TlPbCuAs2S5 in P-1, element: S, site: S2; the Bethe-Salpeter equation for an X-ray absorption spectrum (on r2SCAN's bands) (remark: at one of S's 5 sites); S K-edge XANES first-peak cross section (BSE) 0.28 Mb